DFT results

tetragonal CNiRh2Zn (P4/mmm) by vdW-DF-cx → volume of the unit cell 59.90 Å³, number of atoms in the cell 5
Sr2Bi2O4BrCl (Pm) by HSE06 → volume of the conventional unit cell 227.9 Å³, number of formula units Z 1
tetragonal PbSn4 (I-4m2) by MACE-MPA-0 (machine-learned potential) → unit cell volume (Z = 4) 742.8 Å³, volume per atom 37.14 Å³
Al2BP3 (I-4m2) by LDA → cell volume V 204.7 Å³, number of formula units Z 2
hexagonal HfS (P63/mmc) by HSE06 → volume of the unit cell 67.37 Å³, number of atoms in the cell 4
monoclinic CdGa3VZn2 (C2/m) by HSE06 → unit-cell volume (Z = 2) 236.4 Å³
tetragonal BiNaY (I4/mmm) by SevenNet-0 (machine-learned potential) → volume of the unit cell (Z = 4) 403.4 Å³
orthorhombic CuPbSe3Sm (Cmcm) by r2SCAN+rVV10 → unit cell volume (Z = 4) 588.0 Å³
monoclinic AlSe2Tl (C2/m) by HSE06+D3 → unit cell volume (Z = 4) 444.5 Å³
tetragonal Pt4S3Se (I-42m) by LDA → cell volume V 297.5 Å³, number of formula units Z 2, volume per atom 18.59 Å³
orthorhombic MoNbSi (Pnma) by PBEsol → unit-cell volume (12 atoms) 182.6 Å³, volume per atom 15.22 Å³
trigonal Au2In3Ni6Pd (P3m1) by MACE-MPA-0 (machine-learned potential) → conventional cell volume 179.4 Å³, number of formula units Z 1
rhombohedral Ba2CdCu (R3m) by HSE06 → unit-cell volume (hexagonal axes, Z = 3) 509.7 Å³
Si-III by PBE → cell volume V (16 atoms) 295.0 Å³, volume per atom 18.44 Å³
tetragonal H5InLa2Ni2 (P4/mbm) by r2SCAN → unit cell volume (Z = 2) 263.8 Å³
cubic Kr (Fm-3m) by PET-OMAD-S+D3(BJ) (machine-learned potential) → conventional cell volume (4 atoms) 553.5 Å³
distorted-rutile NbO2 (I41/a) by HSE06 → unit cell volume (96 atoms) 1116 Å³
hexagonal AlC2Ti3 (P63/mmc) by BLYP → conventional cell volume (Z = 2) 158.2 Å³, volume per atom 13.18 Å³
hexagonal PPd6Si2 (P-62m) by r2SCAN → volume of the unit cell (9 atoms) 127.1 Å³, volume per atom 14.12 Å³
tetragonal Cu6Nb2NiTi (P4mm) by LDA → volume of the conventional unit cell 126.5 Å³, number of formula units Z 1, volume per atom 12.65 Å³
cubic NbRh2 (Fd-3m) by HSE12 → conventional cell volume 362.8 Å³, number of atoms in the cell 24
tetragonal InIr2Ti (I4/mmm) by PBEsol → volume of the conventional unit cell 123.6 Å³, number of atoms in the cell 8
tetragonal Co2CuLa5 (I4/mcm) by r2SCAN → unit cell volume 835.5 Å³, number of atoms in the cell 32
monoclinic BeS2Zn (Cm) by PBEsol → unit cell volume (Z = 4) 264.4 Å³, volume per atom 16.53 Å³
tetragonal Al5P4Sb (I-4) by GFN1-xTB (tight binding) → cell volume V 437.1 Å³, number of atoms in the cell 20
tetragonal Ba2F2FeGaO4 (I4/mmm) by r2SCAN → cell volume V 262.0 Å³, number of formula units Z 2
tetragonal CuGaPPd4 (P4/mmm) by PBEsol → unit cell volume 98.69 Å³, number of formula units Z 1, volume per atom 14.10 Å³
rhombohedral MoO12Sc6 (R-3) by PBEsol → conventional cell volume (hexagonal axes, 57 atoms) 634.8 Å³
U3NbSb5 (P63/mcm) by r2SCAN → unit cell volume (18 atoms) 463.0 Å³
monoclinic Al5TiZn2 (C2/m) by MACE-MPA-0 (machine-learned potential) (remark: doubtful) → unit-cell volume 245.1 Å³, number of formula units Z 2
cubic FeGaIr2 (Fm-3m) by r2SCAN → cell volume V (16 atoms) 218.9 Å³
monoclinic Cd4ClIP6 (C2) by PBE → volume of the conventional unit cell 578.7 Å³, number of formula units Z 2